DFT results

## Y<sub>3</sub>Rh<sub>2</sub>Sn (P4/mmm, tetragonal)
r²SCAN results
density of states at the Fermi level with spin-orbit coupling: 0.44 per eV per atom

## Ti6Co5Rh (Immm)
r²SCAN results
G-modulus: 84.9 GPa
Young's modulus E: 218 GPa
Poisson ratio: 0.28
theoretical density: 6.96 g/cm^3
B: 168 GPa
elastic anisotropy (universal index): 0.01

## InAl<sub>3</sub>Ga<sub>3</sub>P<sub>4</sub>Sb<sub>3</sub> (Cm, monoclinic)
HSE results
remark: without LO-TO splitting
highest Γ-point phonon frequency: 429 cm^-1

## CaCu<sub>2</sub>GaS<sub>4</sub> (I-42m, tetragonal)
r²SCAN results
G-modulus: 26.5 GPa
Young's modulus E: 70.1 GPa
Poisson ratio: 0.32
theoretical density: 4.03 g/cm^3
B: 55.3 GPa